DFT results

monoclinic Zr$_{5}$W [Cm, #8] was studied in r2SCAN, where its free-carrier plasma frequency equals 3.67 eV, its r.m.s. Fermi speed equals 3.10 ×10⁵ m/s, its ρ$_{0}$ × λ equals 12.0 ×10⁻¹⁶ Ω m², its smallest intraband plasma frequency equals 3.09 eV, its maximum Drude plasma frequency equals 4.39 eV and its ρ$_{0λ}$ along the best axis equals 8.58 ×10⁻¹⁶ Ω m².
Within r2SCAN, cubic ScZrCuZn [F$\bar{4}$3m, #216] is found to have a free-carrier plasma frequency of 4.20 eV, a r.m.s. Fermi speed of 4.17 ×10⁵ m/s, a ρ$_{0}$ × λ of 12.4 ×10⁻¹⁶ Ω m² and a degree of transport spin polarisation of -30 %.
Within r2SCAN, rhombohedral Zr$_{3}$Ta$_{2}$C$_{5}$ [R$\bar{3}$m, #166] is found to have a free-carrier plasma frequency of 5.02 eV, a r.m.s. Fermi speed of 6.83 ×10⁵ m/s and a ρ$_{0}$ × λ of 14.1 ×10⁻¹⁶ Ω m².
monoclinic Ba$_{2}$Pd$_{6}$InSn [C2/m, #12] was studied in r2SCAN, where its free-carrier plasma frequency equals 3.00 eV, its r.m.s. Fermi speed equals 4.77 ×10⁵ m/s, its ρ$_{0}$ × λ equals 28.2 ×10⁻¹⁶ Ω m², its smallest intraband plasma frequency equals 2.47 eV, its maximum Drude plasma frequency equals 3.26 eV and its ρ$_{0λ}$ along the best axis equals 24.1 ×10⁻¹⁶ Ω m².
Within r2SCAN, monoclinic Ba$_{2}$MgSn$_{3}$ [Cm, #8] is found to have a free-carrier plasma frequency of 0.98 eV, a r.m.s. Fermi speed of 3.49 ×10⁵ m/s, a ρ$_{0}$ × λ of 191 ×10⁻¹⁶ Ω m², a smallest intraband plasma frequency of 0.67 eV, a maximum Drude plasma frequency of 1.28 eV and a ρ$_{0λ}$ along the best axis of 123 ×10⁻¹⁶ Ω m².
tetragonal Zr$_{8}$C$_{4}$O [P$\bar{4}$m2, #115] was studied in r2SCAN, where its free-carrier plasma frequency equals 3.08 eV, its r.m.s. Fermi speed equals 3.76 ×10⁵ m/s, its ρ$_{0}$ × λ equals 20.6 ×10⁻¹⁶ Ω m², its smallest intraband plasma frequency equals 2.90 eV, its maximum Drude plasma frequency equals 3.42 eV and its ρ$_{0λ}$ along the best axis equals 17.3 ×10⁻¹⁶ Ω m².
Within r2SCAN+rVV10, La3SbPO [P21/m] is found to have a free-carrier plasma frequency of 2.13 eV, a r.m.s. Fermi speed of 3.46 ×10⁵ m/s, a ρ$_{0}$ × λ of 39.8 ×10⁻¹⁶ Ω m², a smallest intraband plasma frequency of 1.70 eV, a maximum Drude plasma frequency of 2.41 eV and a ρ$_{0λ}$ along the best axis of 31.3 ×10⁻¹⁶ Ω m².
Within r2SCAN, hexagonal Sc$_{3}$Ni$_{11}$Ge$_{4}$ [P6$_{3}$/mmc, #194] is found to have a free-carrier plasma frequency of 1.98 eV, a r.m.s. Fermi speed of 1.54 ×10⁵ m/s, a ρ$_{0}$ × λ of 21.4 ×10⁻¹⁶ Ω m², a smallest intraband plasma frequency of 1.82 eV, a maximum Drude plasma frequency of 2.25 eV and a ρ$_{0λ}$ along the best axis of 17.1 ×10⁻¹⁶ Ω m².
orthorhombic La$_{2}$Rh$_{3}$Sn$_{5}$ [Ibam, #72] was studied in r2SCAN, where its free-carrier plasma frequency equals 2.15 eV, its r.m.s. Fermi speed equals 2.97 ×10⁵ m/s, its ρ$_{0}$ × λ equals 34.3 ×10⁻¹⁶ Ω m², its smallest intraband plasma frequency equals 1.80 eV, its maximum Drude plasma frequency equals 2.41 eV and its ρ$_{0λ}$ along the best axis equals 28.8 ×10⁻¹⁶ Ω m².
Within r2SCAN, La3Mg7Ge4 [C2/m] is found to have a free-carrier plasma frequency of 1.82 eV, a r.m.s. Fermi speed of 3.13 ×10⁵ m/s, a ρ$_{0}$ × λ of 51.0 ×10⁻¹⁶ Ω m², a smallest intraband plasma frequency of 1.61 eV, a maximum Drude plasma frequency of 2.13 eV and a ρ$_{0λ}$ along the best axis of 38.9 ×10⁻¹⁶ Ω m².
orthorhombic NiPt$_{6}$Al$_{2}$ [Fmmm, #69] was studied in r2SCAN, where its free-carrier plasma frequency equals 4.91 eV, its r.m.s. Fermi speed equals 4.92 ×10⁵ m/s, its ρ$_{0}$ × λ equals 11.2 ×10⁻¹⁶ Ω m², its smallest intraband plasma frequency equals 2.95 eV, its maximum Drude plasma frequency equals 5.79 eV and its ρ$_{0λ}$ along the best axis equals 8.27 ×10⁻¹⁶ Ω m².
Within r2SCAN, tetragonal Pt$_{5}$Sn$_{2}$ [P4/mmm, #123] is found to have a free-carrier plasma frequency of 2.97 eV, a r.m.s. Fermi speed of 5.79 ×10⁵ m/s, a ρ$_{0}$ × λ of 34.0 ×10⁻¹⁶ Ω m², a smallest intraband plasma frequency of 2.85 eV, a maximum Drude plasma frequency of 3.20 eV and a ρ$_{0λ}$ along the best axis of 33.8 ×10⁻¹⁶ Ω m².
Within r2SCAN, tetragonal AgAu$_{4}$Zn$_{5}$ [P4/mmm, #123] is found to have a free-carrier plasma frequency of 8.65 eV, a r.m.s. Fermi speed of 14.0 ×10⁵ m/s, a ρ$_{0}$ × λ of 9.45 ×10⁻¹⁶ Ω m², a smallest intraband plasma frequency of 8.36 eV, a maximum Drude plasma frequency of 8.79 eV and a ρ$_{0λ}$ along the best axis of 9.03 ×10⁻¹⁶ Ω m².
tetragonal Hf$_{3}$Pt$_{12}$In [P4/mmm, #123] was studied in r2SCAN, where its free-carrier plasma frequency equals 2.51 eV, its r.m.s. Fermi speed equals 3.71 ×10⁵ m/s, its ρ$_{0}$ × λ equals 31.3 ×10⁻¹⁶ Ω m², its smallest intraband plasma frequency equals 2.25 eV, its maximum Drude plasma frequency equals 2.62 eV and its ρ$_{0λ}$ along the best axis equals 28.7 ×10⁻¹⁶ Ω m².
orthorhombic Li$_{2}$La$_{2}$Si$_{3}$ [Cmcm, #63] was studied in r2SCAN, where its free-carrier plasma frequency equals 1.57 eV, its r.m.s. Fermi speed equals 3.94 ×10⁵ m/s, its ρ$_{0}$ × λ equals 84.3 ×10⁻¹⁶ Ω m², its smallest intraband plasma frequency equals 1.07 eV, its maximum Drude plasma frequency equals 1.83 eV and its ρ$_{0λ}$ along the best axis equals 65.9 ×10⁻¹⁶ Ω m².
triclinic Fe$_{3}$Co [P$\bar{1}$, #2] was studied in r2SCAN, where its free-carrier plasma frequency equals 5.86 eV, its r.m.s. Fermi speed equals 6.89 ×10⁵ m/s, its ρ$_{0}$ × λ equals 12.1 ×10⁻¹⁶ Ω m², its smallest intraband plasma frequency equals 5.71 eV, its maximum Drude plasma frequency equals 5.97 eV and its ρ$_{0λ}$ along the best axis equals 11.5 ×10⁻¹⁶ Ω m².
Within r2SCAN, cubic RhPdAgIn [F$\bar{4}$3m, #216] is found to have a free-carrier plasma frequency of 5.27 eV, a r.m.s. Fermi speed of 9.61 ×10⁵ m/s and a ρ$_{0}$ × λ of 17.0 ×10⁻¹⁶ Ω m².
tetragonal La$_{2}$YPd$_{4}$Ge$_{3}$ [P$\bar{4}$m2, #115] was studied in r2SCAN, where its free-carrier plasma frequency equals 3.51 eV, its r.m.s. Fermi speed equals 3.67 ×10⁵ m/s, its ρ$_{0}$ × λ equals 16.0 ×10⁻¹⁶ Ω m², its smallest intraband plasma frequency equals 2.79 eV, its maximum Drude plasma frequency equals 3.82 eV and its ρ$_{0λ}$ along the best axis equals 13.2 ×10⁻¹⁶ Ω m².
trigonal Mg$_{2}$Pt$_{3}$Zn [P$\bar{3}$m1, #164] was studied in r2SCAN, where its free-carrier plasma frequency equals 6.87 eV, its r.m.s. Fermi speed equals 7.60 ×10⁵ m/s, its ρ$_{0}$ × λ equals 8.88 ×10⁻¹⁶ Ω m², its smallest intraband plasma frequency equals 6.80 eV, its maximum Drude plasma frequency equals 6.91 eV and its ρ$_{0λ}$ along the best axis equals 8.78 ×10⁻¹⁶ Ω m².
Within r2SCAN, cubic Nb$_{2}$Rh$_{6}$B [Fm$\bar{3}$m, #225] is found to have a free-carrier plasma frequency of 3.33 eV, a r.m.s. Fermi speed of 3.25 ×10⁵ m/s and a ρ$_{0}$ × λ of 15.6 ×10⁻¹⁶ Ω m².
tetragonal YPd$_{7}$Sn$_{2}$ [I4/mmm, #139] was studied in r2SCAN, where its free-carrier plasma frequency equals 4.45 eV, its r.m.s. Fermi speed equals 6.60 ×10⁵ m/s, its ρ$_{0}$ × λ equals 17.9 ×10⁻¹⁶ Ω m², its smallest intraband plasma frequency equals 4.40 eV, its maximum Drude plasma frequency equals 4.55 eV and its ρ$_{0λ}$ along the best axis equals 16.6 ×10⁻¹⁶ Ω m².
tetragonal Ti$_{3}$PdZn$_{2}$ [P4mm, #99] was studied in r2SCAN, where its free-carrier plasma frequency equals 2.59 eV, its r.m.s. Fermi speed equals 2.74 ×10⁵ m/s, its ρ$_{0}$ × λ equals 21.3 ×10⁻¹⁶ Ω m², its smallest intraband plasma frequency equals 0.96 eV, its maximum Drude plasma frequency equals 3.10 eV and its ρ$_{0λ}$ along the best axis equals 15.1 ×10⁻¹⁶ Ω m².
Y5IrIn4 [P4/mmm] was studied in r2SCAN, where its free-carrier plasma frequency equals 3.70 eV, its r.m.s. Fermi speed equals 5.31 ×10⁵ m/s, its ρ$_{0}$ × λ equals 20.7 ×10⁻¹⁶ Ω m², its smallest intraband plasma frequency equals 2.56 eV, its maximum Drude plasma frequency equals 4.16 eV and its ρ$_{0λ}$ along the best axis equals 16.9 ×10⁻¹⁶ Ω m².
Within r2SCAN+rVV10, tetragonal ordered Sr$_{2}$Sb$_{0.5}$As$_{0.5}$ [P4/mmm, #123] is found to have a free-carrier plasma frequency of 3.03 eV, a r.m.s. Fermi speed of 5.45 ×10⁵ m/s, a ρ$_{0}$ × λ of 29.5 ×10⁻¹⁶ Ω m², a smallest intraband plasma frequency of 2.99 eV, a maximum Drude plasma frequency of 3.12 eV and a ρ$_{0λ}$ along the best axis of 28.9 ×10⁻¹⁶ Ω m².
Ca2Mg2Pd15 [R-3m] was studied in r2SCAN, where its free-carrier plasma frequency equals 3.34 eV, its r.m.s. Fermi speed equals 2.76 ×10⁵ m/s, its ρ$_{0}$ × λ equals 14.4 ×10⁻¹⁶ Ω m², its smallest intraband plasma frequency equals 3.24 eV, its maximum Drude plasma frequency equals 3.54 eV and its ρ$_{0λ}$ along the best axis equals 12.8 ×10⁻¹⁶ Ω m².
tetragonal Sr$_{2}$TaNb$_{4}$O$_{9}$ [P4/mmm, #123] was studied in r2SCAN, where its free-carrier plasma frequency equals 3.03 eV, its r.m.s. Fermi speed equals 5.76 ×10⁵ m/s, its ρ$_{0}$ × λ equals 31.4 ×10⁻¹⁶ Ω m², its smallest intraband plasma frequency equals 0.91 eV, its maximum Drude plasma frequency equals 3.66 eV and its ρ$_{0λ}$ along the best axis equals 21.7 ×10⁻¹⁶ Ω m².
orthorhombic TaVCo [Amm2, #38] was studied in r2SCAN, where its free-carrier plasma frequency equals 1.50 eV, its r.m.s. Fermi speed equals 1.19 ×10⁵ m/s, its ρ$_{0}$ × λ equals 28.0 ×10⁻¹⁶ Ω m², its smallest intraband plasma frequency equals 1.35 eV, its maximum Drude plasma frequency equals 1.73 eV and its ρ$_{0λ}$ along the best axis equals 21.9 ×10⁻¹⁶ Ω m².
Within r2SCAN, BaLaZn4 [P6/mmm] is found to have a free-carrier plasma frequency of 3.73 eV, a r.m.s. Fermi speed of 3.54 ×10⁵ m/s, a ρ$_{0}$ × λ of 16.4 ×10⁻¹⁶ Ω m², a smallest intraband plasma frequency of 1.77 eV, a maximum Drude plasma frequency of 4.40 eV and a ρ$_{0λ}$ along the best axis of 12.6 ×10⁻¹⁶ Ω m².
tetragonal LaMnNiC$_{2}$ [I$\bar{4}$m2, #119] was studied in r2SCAN, where its free-carrier plasma frequency equals 3.58 eV, its r.m.s. Fermi speed equals 3.90 ×10⁵ m/s, its ρ$_{0}$ × λ equals 15.5 ×10⁻¹⁶ Ω m², its smallest intraband plasma frequency equals 3.58 eV, its maximum Drude plasma frequency equals 3.59 eV and its ρ$_{0λ}$ along the best axis equals 13.9 ×10⁻¹⁶ Ω m².
Within r2SCAN, cubic SrCoZn$_{3}$ [Pm$\bar{3}$m, #221] is found to have a free-carrier plasma frequency of 3.35 eV, a r.m.s. Fermi speed of 4.32 ×10⁵ m/s and a ρ$_{0}$ × λ of 20.5 ×10⁻¹⁶ Ω m².
trigonal Sc$_{3}$Ru$_{2}$Zn [P$\bar{3}$m1, #164] was studied in r2SCAN, where its free-carrier plasma frequency equals 3.48 eV, its r.m.s. Fermi speed equals 4.45 ×10⁵ m/s, its ρ$_{0}$ × λ equals 18.8 ×10⁻¹⁶ Ω m², its smallest intraband plasma frequency equals 3.00 eV, its maximum Drude plasma frequency equals 3.69 eV and its ρ$_{0λ}$ along the best axis equals 16.7 ×10⁻¹⁶ Ω m².
BaCu2GaAl2 [Cmcm] was studied in r2SCAN, where its free-carrier plasma frequency equals 3.13 eV, its r.m.s. Fermi speed equals 5.99 ×10⁵ m/s, its ρ$_{0}$ × λ equals 31.0 ×10⁻¹⁶ Ω m², its smallest intraband plasma frequency equals 1.87 eV, its maximum Drude plasma frequency equals 3.71 eV and its ρ$_{0λ}$ along the best axis equals 22.6 ×10⁻¹⁶ Ω m².